When Pr3RuGe2 (space group Pnma) is calculated with r²SCAN, for the best-conducting or the mean polarisation (remark: above a zero of ε1 at 0.27 eV that is too damped to count), the E$_{pl}$ of the lowest plasmon mode (best-conducting or average polarization) is 14.00 eV.
We ran r2SCAN on Ca2ZnGa3Al4 (space group P-4m2) and found that its resistivity ρ at 300 K is 23.6 μΩ·cm.
We ran r²SCAN+rVV10 shifted to the HSE06 gap on Ga4 Na1 Nd1 Se8 (space group Fddd) and found that its refractive index n$_a$ at 589 nm is 2.88, its refractive index at 589 nm for light polarized along b is 2.64 and its refractive index at 589 nm for light polarized along c is 2.68.
We ran r²SCAN+rVV10 shifted to the HSE06 gap on Ag1 Cl6 K5 (space group C2/m) and found that its long-wavelength limit of the optical refractive index n$_∞$ is 1.61, its high-frequency dielectric constant is 2.58, its n at 589 nm is 1.62, its optical birefringence (λ → ∞) is 0.003, its double refraction for 589 nm light is 0.003 and its Abbe no. is 47.
We ran HSE06 on Br6 Rb3 Ti1 (space group P2$_1$/c) and found that its calculated band gap is 2.75 eV.
We ran LDA on Ba1 Ga6 Pd1 (space group P4/mmm) (+2% equibiaxial strain in (001), other strain components zero) (remark: doubtful) and found that its average DOS within approximately ±0.2 eV of the Fermi level is 0.375 states/eV per atom.
We ran r²SCAN+rVV10 with HSE06 band edges on a V$_{\mathrm{Al}}$ center in Al1 Cu2 Ga1 Te4 (space group I$\bar{4}$) (in the growth limit that most favours this defect) and found that its midgap formation energy is 0.90 eV.
We ran r2SCAN on Cu4 Mg1 Zn2 (space group I4/mmm) and found that its absolute value of the nuclear quadrupole coupling constant of copper is 13.0 MHz, its highest ν$_{NQR}$(Cu) is 7.29 MHz, its V$_{zz}$(Zn) is -1.41 ×10²¹ V/m², its zinc electric field gradient (EFG) asymmetry parameter is 0.00, its absolute value of the nuclear quadrupole coupling constant of zinc is 4.15 MHz and its highest ν$_{NQR}$(Zn) is 1.24 MHz.
We ran r2SCAN on Ba2 Bi1 La1 O6 (space group C2/m) and found that its nearest-neighbour Bi–O distance is 2.11 Å, its nearest-neighbour La–O distance is 2.36 Å and its nearest-neighbour Ba–O distance is 2.71 Å.
We ran EOM-CCSD on Ca3 O4 Sr1 (space group Pm$\bar{3}$m) and found that its mean F-center absorption energy (EOM-CCSD) is 4.30 eV, its EOM-CCSD excitation energy of the lowest F-center sub-band is 4.30 eV and its splitting of the F-center band components at the EOM-CCSD level is 0.00 eV.
We ran r²SCAN+rVV10 on hexagonal Co (10$\bar{1}$0) covered by LaOBr (001) (remark: carriers leaked into the film; an idealized interface; this method failed its lab check) and found that its frozen-ion inverse interfacial capacitance is -0.7 m²/F and its ΔEOT in the optical (ion-clamped) limit is -0.2 Å.
When Al3 Hf1 Ni1 Rh2 Ti2 (space group Amm2) is calculated with MACE-MPA-0 (machine-learned potential) (remark: without LO-TO splitting), the highest Γ-point phonon frequency is 318 cm-1.
When Cd4 Pb1 Se1 Te4 (space group I4/mmm) (keeping the PbSn$_4$SeTe$_4$ lattice) is calculated with r2SCAN, the calculated band gap is 0.00 eV.
We ran r2SCAN on Nb1 Ta6 W1 (space group Cmmm) and found that its ρλ along the worst axis is 6.62 ×10⁻¹⁶ Ω m².
When Co1 La3 O6 S3 W1 (space group P6$_3$/m) is calculated with r²SCAN shifted to the HSE06 gap, the calculated E$_{onset}$ − E$_g$ is 0.09 eV, the optical absorption edge at 10 μm⁻¹ (direct transitions only) is 2.15 eV, the direct-transition absorption coefficient α(589 nm) is 4.2 per μm and the ideal solar cell efficiency for a 0.5 μm thick absorber with direct absorption only is 20.5 %.
We ran LDA on As2 O2 Se1 (space group I4/mmm) and found that its average DOS within approximately ±0.2 eV of the Fermi level is 0.064 states/eV per atom.
When Ca2 F8 Si1 (space group C2/m) (temperature: 300 K) is calculated with r2SCAN, the lattice thermal conductivity κ$_L$ is 4.0 W m⁻¹ K⁻¹, the lattice thermal conductivity without isotope scattering is 4.0 W m⁻¹ K⁻¹, the κ$_L$ at 100 nm grain size is 3.4 W m⁻¹ K⁻¹, the phonon thermal diffusivity D$_{ph}$ is 1.5 mm²/s and the ρc_v is 2.67 MJ/(m³ K).
When hole-type charge carriers in Ba1 O3 Sn2 (space group Imma) is calculated with HSE06+SOC, the Seebeck coefficient (1e+18 cm⁻³ doping, 900 K) is 625 μV K⁻¹, the Seebeck coefficient (1e+19 cm⁻³ doping, 900 K) is 430 μV K⁻¹, the Seebeck coefficient (1e+20 cm⁻³ doping, 900 K) is 237 μV K⁻¹ and the Seebeck coefficient (1e+21 cm⁻³ doping, 900 K) is 71 μV K⁻¹.
When Al1 C2 O6 Tl1 (space group R$\bar{3}$) is calculated with AFQMC on cohesion (with the RPA's size correction), the E$_{coh}$ (AFQMC) is 5.608 eV/atom and the relative correlation contribution to the cohesive energy is 36 %.
We ran r2SCAN on Ag1 F1 O1 (space group P$\bar{1}$) and found that its second-order elastic constant C$_{11}$ is 56.3 GPa, its second-order elastic constant C$_{12}$ is 57.7 GPa, its second-order elastic constant C$_{13}$ is 21.9 GPa, its second-order elastic constant C$_{22}$ is 77.9 GPa, its second-order elastic constant C$_{23}$ is 28.4 GPa and its second-order elastic constant C$_{33}$ is 47.2 GPa.
When Rb2Na(O2)4 (space group C2/m) is calculated with r2SCAN, the intensity reflection coefficient at 450 nm is 3 %, the intensity reflection coefficient at 550 nm is 2 %, the intensity reflection coefficient at 633 nm is 1 % and the intensity reflection coefficient at 650 nm is 1 %.
We ran r²SCAN+rVV10 on cubic GaN (100) covered by Lu$_2$O$_3$ (100) and found that its work of interfacial separation is 2.95 J m⁻², its shortest distance across the interface is 1.85 Å and its interfacial dipole energy is -0.79 eV.
When Cu1 K2 Te2 (space group C2/m) is calculated with r²SCAN+rVV10, the wavelength of the reflectance dip is 570 nm and the reflectivity at the bottom of the spectral dip is 6 %.
We ran r2SCAN on Co1 Si2 Ti2 (space group C2/m) and found that its average volume per atom is 13.7 Å³/atom.